When La3Si2O8Cl (C2/c, monoclinic) is calculated with r2SCAN, the hole effective mass at 19° from the c* axis is 3.2 m0, the mh* along b is 4.9 m0 and the hole effective mass mh* at 19° from [100] is 8.3 m0.

We ran MS-B86bl on Ca2BN2Br (R-3m, rhombohedral) and found that its average volume per atom is 19.5 Å³ per atom.

We ran r2SCAN+U on Na2AgPuBr6 (P21/c, monoclinic) and found that its energy above the convex hull is 21 meV atom⁻¹ and its ρ is 4.88 g cm⁻³.

When a nearest-neighbor V_Si–V_O pair in sinoite (disilicon dinitride oxide) is calculated with HSE06 (remark: another spin is within 0.1 eV), the defect magnetic moment μ in the q = 0 state is 2 μ_B.

We ran r2SCAN on Ca2Au3Ga2 (C2/m, monoclinic) and found that its DOS(EF) is 0.45 per eV per atom.

When the Ta5N6 (0001) (P63/mcm)/ZrRu (111) (Pm-3m) interface is calculated with r2SCAN+rVV10, the work per unit area to separate the interface into two free surfaces is 3.35 J m⁻², the shortest film–substrate distance is 2.21 angstrom and the CPD is 0.85 eV.

When MgCrSe2 (P4/mmm, tetragonal) (T = 300 K) is calculated with r2SCAN (remark: metallic, and in good metals electrons carry most of the heat; the lattice part leaves out scattering by electrons, so may be too high), the lattice heat conductivity is 7.1 W/m·K, the phonon thermal conductivity of the isotopically pure crystal is 7.4 W/m·K, the phonon thermal conductivity for a grain size of 100 nm is 4.5 W/m·K, the lattice component of thermal diffusivity is 3.6 mm²/s, the volumetric heat capacity at constant volume is 2.00 MJ/(m³ K) and the heat-capacity-weighted anharmonic phonon linewidth as a percentage of frequency is 2.1.

When half-Heusler NbCoSn is calculated with r2SCAN, the mass-specific isochoric heat capacity at 298 K is 0.255 J/(g K).

We ran r2SCAN on Mg3In3Ga2 (C2/m, monoclinic) and found that its mean net atomic charge of Mg from Bader analysis is 1.43 e, its mean net atomic charge of In from Bader analysis is -0.99 e and its mean net atomic charge of Ga from Bader analysis is -0.66 e.

We ran r2SCAN+U on BiNiO3 (P-1) and found that its bulk elastic modulus is 126 GPa.

When SrZnAsCl (R-3m) is calculated with r2SCAN+rVV10 shifted to the HSE06 gap, the zero-frequency electronic refractive index is 2.55, the electronic dielectric constant is 6.53, the refractive index n (λ = 589 nm) is 2.99, the optical birefringence (λ → ∞) is 0.205, the Δn at 589 nm is 0.585 and the direct-transition absorption onset at α = 1 × 10⁴ cm⁻¹ is 2.14 eV.

When La on Zr's site in La2Zr2O7 (C2/m) is calculated with HSE06, the transition level ε(+2/+1) measured from the VBM is 0.81 eV, the transition level ε(+2/+1) measured down from the CBM is 4.83 eV, the transition level ε(+1/-1) measured from the VBM is 1.20 eV and the transition level ε(+1/-1) measured down from the CBM is 4.44 eV.

We ran r2SCAN+rVV10 on Hg3(SeO4)(TeO3)2 (P21) and found that its electron effective mass at 9° from the c axis is 0.74 m0, its effective electron mass in the b direction is 1.2 m0 and its effective electron mass at 9° to the a* axis is 2.0 m0.

We ran r2SCAN, Reuss's bound at 300 K on ZnGeTeO6 (P312, trigonal) and found that its Reuss bulk modulus KR at room temperature (r2SCAN) is 135.4 GPa.

We ran r2SCAN+rVV10 on C12H14O10 (P-1, triclinic) and found that its energy above the convex hull is 165 meV atom⁻¹, its cohesive energy is 4.90 eV atom⁻¹ and its ρ is 1.66 g cm⁻³.

We ran r2SCAN+rVV10 on YbGeTe3 (P-31m, trigonal) and found that its main component Vzz of the EFG tensor at Ge is -5.02 ×10²¹ V/m², its Ge-site field-gradient asymmetry parameter is 0.08, its absolute value of the nuclear quadrupole coupling constant of germanium is 23.8 MHz, its Ge NQR frequency ν_NQR (highest line) is 3.96 MHz, its main component Vzz of the EFG tensor at Te is 47.0 ×10²¹ V/m² and its Te-site field-gradient asymmetry parameter is 0.06.